| compound | symmetry | case | functional | result |
|---|---|---|---|---|
| LaRhCuSn$_{2}$ | P4/nmm | - | r2SCAN | volume per atom 21.5 A^3/atom |
| (111)-oriented Yb$_{2}$MgS$_{4}$ thiospinel surface | - | terminated by a half layer of Yb, with Mg beneath | r2SCAN | isotropic part of the surface stress tensor (positive for tension) -0.1 N/m |
| skutterudite PrOs$_{4}$Sb$_{12}$ | - | - | r2SCAN | C$_{11}$ 224 GPa; C$_{12}$ 53.1 GPa; C$_{44}$ 48.5 GPa |
| Bi3O4F | P2/c | holes | r2SCAN + spin-orbit coupling | Seebeck coefficient α for a doping density of 1e+18/cm³ at 300 K 615 uV/K; Seebeck coefficient α for a doping density of 1e+19/cm³ at 300 K 418 uV/K; Seebeck coefficient α for a doping density of 1e+20/cm³ at 300 K 224 uV/K; Seebeck coefficient α for a doping density of 1e+21/cm³ at 300 K 59 uV/K |